Simulation summary

hexagonal elpasolite Cs2NaAlF6 in R-3m by r2SCAN => Al–F nearest-neighbor distance 1.82 Å, Na–F nearest-neighbor distance 2.29 Å, Cs–F nearest-neighbor distance 3.07 Å
LaPdCuP2 in I-4m2 by r2SCAN => plasma frequency 3.20 eV, rms electron group velocity at EF 4.46 ×10⁵ m/s, product of electrical resistivity ρ and carrier mean free path λ 25.5 ×10⁻¹⁶ Ω m², ωp,min 3.14 eV, maximum plasma frequency 3.23 eV, product of resistivity and electron mean free path along the most favourable axis 22.7 ×10⁻¹⁶ Ω m²
Ca2Cu3ZnAl4 in P-4m2 by r2SCAN => shear modulus 28.8 GPa, E-modulus 76.7 GPa, Poisson's ratio (μ) 0.33, density 4.08 g/cm3, hydrostatic bulk modulus 75.1 GPa, elastic anisotropy (universal index) 0.39
defect chalcopyrite cadmium indium telluride by r2SCAN, of the electrons alone, at long wavelengths => optical anisotropy Δn 0.008, optical refractive index 2.908
CaRuCu in Imma by r2SCAN => formation energy from the elements -0.07 eV/atom
CsNa2TiCl6 in P1 by r2SCAN+U+rVV10 => Ti atomic magnetic moment μ(Ti) 0.84 μB
Hf2Ir5Be2Al in P4/mbm by r2SCAN => shear modulus 134 GPa, E-modulus 341 GPa
Y2MgPt4Al3 in P-4m2 by r2SCAN => average QTAIM atomic volume of Y 15.6 Å³, average QTAIM atomic volume of Mg 5.6 Å³, average QTAIM atomic volume of Pt 31.4 Å³, average QTAIM atomic volume of Al 7.7 Å³